Computed values

Pb₃Sn₂ZnSe₆ (space group No. 99) by PBEsol -> volume of the unit cell 316.5 Å³, number of atoms in the cell 12
olivine LiCoAsO₄ by r²SCAN+U -> volume of the unit cell 304.9 Å³, number of formula units Z 4
Sr4Au4InAg3 (space group P1) by PET-OMAD-S (machine-learned potential) -> volume of the unit cell 294.2 Å³, number of formula units Z 1
Y5Sb3 (space group P63/mcm) by r2SCAN -> volume of the unit cell 442.6 Å³, number of formula units Z 2, volume per atom 27.66 Å³
PtRu₃Al₄ (space group No. 123) by PET-OMat-S (machine-learned potential) -> volume of the unit cell 110.2 Å³, number of formula units Z 1
CsRbPb2I6 (space group Pmn21) by PBEsol -> volume of the unit cell 855.9 Å³, number of formula units Z 2
Pt4Au4MgAg7 (space group R3m) by MACE-MPA-0 (machine-learned potential) -> volume of the unit cell (hexagonal axes, Z = 3) 819.1 Å³
Cs₂PbCl₂F₂ (space group No. 139) by r²SCAN+rVV10 -> volume of the unit cell (Z = 2) 404.9 Å³
Sr₂Fe₂OS₂F₂ (space group No. 139) by r2SCAN -> volume of the unit cell (Z = 2) 291.2 Å³
SrCoSi₂ (space group No. 63) by r2SCAN -> volume of the unit cell (Z = 4) 290.1 Å³, volume per atom 18.13 Å³
SrCa₂PbTeSe₃ (space group No. 6) by vdW-DF3-opt1 -> volume of the unit cell 230.9 Å³, number of atoms in the cell 8
alpha-quartz-type BeF₂ by PBEsol -> volume of the unit cell 103.4 Å³, number of formula units Z 3, volume per atom 11.49 Å³
RbBi₂F₈ (space group No. 12) by r2SCAN -> volume of the unit cell 335.7 Å³, number of formula units Z 2, volume per atom 15.26 Å³
Y₃Pd₁₂Cu (space group No. 123) by r2SCAN -> volume of the unit cell 263.2 Å³, number of atoms in the cell 16, volume per atom 16.45 Å³
Ni₂Ga₂Si (space group No. 164) by PBEsol -> volume of the unit cell 64.80 Å³, number of atoms in the cell 5
InBr (space group Cmcm) by rev-vdW-DF2 -> volume of the unit cell 257.6 Å³, number of atoms in the cell 8, volume per atom 32.20 Å³
RhIn₂ (space group No. 62) by BEEF-vdW -> volume of the unit cell 248.5 Å³, number of atoms in the cell 12, volume per atom 20.71 Å³
YSi₃O (space group No. 164) by r²SCAN+rVV10 -> volume of the unit cell 182.2 Å³, number of formula units Z 2
Sr₂CuRuFe₂Si₄ (space group No. 21) by PBEsol (remark: doubtful) -> volume of the unit cell 335.4 Å³, number of formula units Z 2
Ti₂BiAs (space group No. 166) by r2SCAN -> volume of the unit cell (hexagonal axes) 242.3 Å³, number of atoms in the cell 12
K2HfSe3 (space group Cmcm) by PBE -> volume of the unit cell (24 atoms) 797.0 Å³
MgMo₃S₄ (space group No. 2) by r2SCAN -> volume of the unit cell 283.7 Å³, number of formula units Z 2
K₂AuCuTe₂ (space group No. 12) by PET-OMat-S+D3(BJ) (machine-learned potential) -> volume of the unit cell 406.1 Å³, number of formula units Z 2
TiVSi4 (space group F222) by LDA -> volume of the unit cell (Z = 4) 308.0 Å³, volume per atom 12.83 Å³